Computed values

We ran r2SCAN meta-GGA on Ca3Ga2Sn2SiO12 (space group I41/acd) and found that its highest phonon frequency ω_max is 941 1/cm, its highest Γ-point LO phonon wavenumber is 941 1/cm, its mean vibrational frequency is 390 1/cm, its Debye temperature from the first moment of the phonon density of states is 747 K, its maximum phonon gap is 108 1/cm and its zero-point energy is 72.5 meV atom⁻¹.
We ran r2SCAN+rVV10 on BaLaAgSe2S (space group #63) and found that its highest phonon frequency ω_max is 266 1/cm, its mean vibrational frequency is 126 1/cm, its Debye temperature from the first moment of the phonon density of states is 241 K, its maximum phonon gap is 33 1/cm, its zero-point energy is 23.3 meV atom⁻¹ and its specific heat at constant volume at 298 K is 0.251 J/(g K).
When MnP-type RuP is calculated with r2SCAN meta-GGA, the highest phonon frequency ω_max is 470 1/cm, the mean vibrational frequency is 249 1/cm, the Debye temperature from the first moment of the phonon density of states is 478 K, the maximum phonon gap is 0 1/cm, the zero-point energy is 46.4 meV atom⁻¹ and the specific heat at constant volume at 298 K is 0.329 J/(g K).
When Bi2Hg3S2Cl8 (space group #12) is calculated with r2SCAN+rVV10, the highest phonon frequency ω_max is 355 1/cm, the highest Γ-point LO phonon wavenumber is 355 1/cm, the mean vibrational frequency is 141 1/cm, the Debye temperature from the first moment of the phonon density of states is 270 K, the maximum phonon gap is 9 1/cm and the zero-point energy is 26.2 meV atom⁻¹.
We ran r2SCAN+rVV10 on ZnInGaTeSe3 (space group #1) and found that its highest phonon frequency ω_max is 256 1/cm, its highest Γ-point LO phonon wavenumber is 256 1/cm, its mean vibrational frequency is 142 1/cm, its Debye temperature from the first moment of the phonon density of states is 273 K, its maximum phonon gap is 0 1/cm and its zero-point energy is 26.5 meV atom⁻¹.
We ran r2SCAN meta-GGA on Ca3SeS2 (space group #164) and found that its highest phonon frequency ω_max is 333 1/cm, its highest Γ-point LO phonon wavenumber is 333 1/cm, its mean vibrational frequency is 184 1/cm, its Debye temperature from the first moment of the phonon density of states is 353 K, its maximum phonon gap is 0 1/cm and its zero-point energy is 34.2 meV atom⁻¹.
We ran r2SCAN meta-GGA on AgPdF3 (space group #11) and found that its highest phonon frequency ω_max is 579 1/cm, its highest Γ-point LO phonon wavenumber is 579 1/cm, its mean vibrational frequency is 230 1/cm, its Debye temperature from the first moment of the phonon density of states is 442 K, its maximum phonon gap is 36 1/cm and its zero-point energy is 42.8 meV atom⁻¹.
When AgMnCr4S8 (space group #216) is calculated with r2SCAN meta-GGA, the highest phonon frequency ω_max is 385 1/cm, the mean vibrational frequency is 230 1/cm, the Debye temperature from the first moment of the phonon density of states is 440 K, the maximum phonon gap is 8 1/cm, the zero-point energy is 42.7 meV atom⁻¹ and the specific heat at constant volume at 298 K is 0.497 J/(g K).
We ran r2SCAN meta-GGA on ZnAl4O7 (space group #15) and found that its highest phonon frequency ω_max is 975 1/cm, its highest Γ-point LO phonon wavenumber is 975 1/cm, its mean vibrational frequency is 465 1/cm, its Debye temperature from the first moment of the phonon density of states is 893 K, its maximum phonon gap is 0 1/cm and its zero-point energy is 86.5 meV atom⁻¹.
We ran r2SCAN meta-GGA on Sr2GaTaO6 (space group I4/m) and found that its highest phonon frequency ω_max is 854 1/cm, its mean vibrational frequency is 320 1/cm, its Debye temperature from the first moment of the phonon density of states is 614 K, its maximum phonon gap is 102 1/cm, its zero-point energy is 59.5 meV atom⁻¹ and its specific heat at constant volume at 298 K is 0.382 J/(g K).
When Ba3In2As4 (space group C2/m) is calculated with r2SCAN+rVV10 (remark: may be too low, without LO-TO splitting), the highest phonon frequency ω_max is 228 1/cm.
We ran r2SCAN+rVV10 on Ba3Ge2N2 (space group P21/m) and found that its highest phonon frequency ω_max is 631 1/cm, its mean vibrational frequency is 187 1/cm, its Debye temperature from the first moment of the phonon density of states is 358 K, its maximum phonon gap is 139 1/cm, its zero-point energy is 34.8 meV atom⁻¹ and its specific heat at constant volume at 298 K is 0.271 J/(g K).